Calculated properties

Compound; Space group; Theory; E_form [eV/atom]
LiGe; Cmcm; r2SCAN meta-GGA; -0.24